| Formula | Symmetry | System | Theory | Lowest optical phonon at the zone centre (negative if imaginary) [cm⁻¹] |
|---|---|---|---|---|
| VIrCo | P63/mmc | +1.5% biaxial strain in the (0001) plane, other dimensions held | HSE06 | 115.5 |